ordered In0.8Al0.2P0.6As0.4 in Imm2
functional: PET-OMAD-S (machine-learned potential)
Voigt–Reuss–Hill shear modulus: 29.37 GPa
Young's modulus (Voigt–Reuss–Hill average): 76.24 GPa
νH: 0.298
Vickers hardness (empirical model): 4.435 GPa
polycrystalline longitudinal elastic wave velocity vl: 4.620 km s⁻¹
vt (polycrystal): 2.479 km s⁻¹

PbSn4S5 in R-3m
functional: PET-OMat-S (machine-learned potential)
Voigt–Reuss–Hill shear modulus: 25.47 GPa
Young's modulus (Voigt–Reuss–Hill average): 65.94 GPa
elastic stiffness constant C11: 86.02 GPa
elastic stiffness constant C12: 30.03 GPa
elastic stiffness constant C13: 44.44 GPa
elastic stiffness constant C33: 72.17 GPa

LiPd2Cu9 in P-3m1
functional: PET-OMat-S (machine-learned potential)
Voigt–Reuss–Hill shear modulus: 46.21 GPa
Young's modulus (Voigt–Reuss–Hill average): 123.7 GPa
maximum zone-centre vibrational frequency of the computational cell: 399.4 cm⁻¹
excess enthalpy over a mechanical mixture of Pm-3m PdCu3 and Pm-3m LiCu3: -6.461 meV atom⁻¹
νH: 0.339
polycrystalline longitudinal elastic wave velocity vl: 4.659 km s⁻¹

CsRhS2 in R-3m
functional: PET-OMat-S (machine-learned potential)
Voigt–Reuss–Hill shear modulus: 31.56 GPa
Young's modulus (Voigt–Reuss–Hill average): 80.53 GPa
elastic stiffness constant C11: 122.8 GPa
elastic stiffness constant C12: 36.72 GPa
elastic stiffness constant C13: 35.35 GPa
elastic stiffness constant C33: 85.81 GPa

SnPbTi2O6 in I4mm
functional: PET-MAD-S 1.6+D3(BJ) (machine-learned potential)
Voigt–Reuss–Hill shear modulus: 41.20 GPa
Young's modulus (Voigt–Reuss–Hill average): 102.8 GPa
excess enthalpy over a mechanical mixture of P4mm PbTiO3 and P4mm SnTiO3: -0.352 meV atom⁻¹
νH: 0.248
polycrystalline longitudinal elastic wave velocity vl: 4.297 km s⁻¹
vt (polycrystal): 2.488 km s⁻¹

indium vanadate in I4_1/a
functional: r2SCAN meta-GGA
Voigt–Reuss–Hill shear modulus: 42.71 GPa
Young's modulus (Voigt–Reuss–Hill average): 118.0 GPa
elastic stiffness constant C11: 283.2 GPa
elastic stiffness constant C12: 154.7 GPa
elastic stiffness constant C13: 121.4 GPa
elastic stiffness constant C33: 187.2 GPa

Ga5Sn3 in P4/mmm
functional: PET-OMAD-S (machine-learned potential)
Voigt–Reuss–Hill shear modulus: 6.14 GPa
Young's modulus (Voigt–Reuss–Hill average): 17.73 GPa
elastic stiffness constant C11: 66.08 GPa
elastic stiffness constant C12: 48.95 GPa
elastic stiffness constant C13: 47.23 GPa
elastic stiffness constant C33: 58.55 GPa

TiMoFe in Imma
functional: SevenNet-0 (machine-learned potential)
Voigt–Reuss–Hill shear modulus: 47.47 GPa
Young's modulus (Voigt–Reuss–Hill average): 130.7 GPa
νH: 0.377
polycrystalline longitudinal elastic wave velocity vl: 5.632 km s⁻¹
vt (polycrystal): 2.505 km s⁻¹
elastic Debye temperature θD: 344.2 K